Simulation summary

Within r2SCAN+rVV10, the GaSe(0001) (P-6m2)/SnO(001) (P4/nmm) interface is found to have a work of separation of 0.197 J/m², a shortest distance across of 3.90 Å and an interface dipole of -0.0207 eV. Within r²SCAN, RuRh$_{4}$Pt$_{5}$ (space group P4/mmm) is found to have a mean Bader basin volume (Ru) of 13.0 Å³, a mean Bader basin volume (Rh) of 13.5 Å³ and a mean Bader basin volume (Pt) of 15.5 Å³. Sc$_{3}$FeCo$_{8}$ (space group R3m) was studied in r²SCAN, where its net magnetic moment equals 1.10 μB/atom. Electrons in fcc LaH$_{3}$ was studied in r2SCAN + SOC (remark: The undoped crystal's own electrons and holes change the coefficient by 10 μV/K or more up to 10¹⁹ per cm³ at 300 K, up to 10²⁰ at 600 K and up to 10²⁰ at 900 K, and the second set's often at heavier doping and lower temperature too. Those values, of which some even have their sign reversed, hang on the gap, and on giving electrons and holes the same relaxation time. r2SCAN usually makes a gap too narrow. HSE06 gives these bands a gap of 0.21 eV), where its highest power factor over relaxation time (with a coefficient of at least 100 microvolt per K, 300 K) equals 26 ×10¹⁰ W/(m K² s). SrTiF$_{6}$ (space group Fm-3m) was studied in r²SCAN, where its calculated band gap equals 5.49 eV. Within rVV10, MgVAsO$_{2}$F$_{8}$ (space group Cm) is found to have a volume of 14.3 Å³/atom. Within r²SCAN, CdSi7P2 (space group I-4m2) is found to have a bulk modulus of 90 GPa. Within r2SCAN+U shifted to the HSE06 gap, Fr$_{2}$VOF$_{4}$·H$_{2}$O (space group C2/c) is found to have an onset of direct absorption at 1 per μm of 6.80 eV, a calculated onset above band gap of 2.66 eV, an onset of direct absorption at 10 per μm of 6.85 eV, a direct absorption at 589 nm of 0.00 per μm and an efficiency of an ideal solar cell 0.5 μm thick by direct absorption of 0.0 %.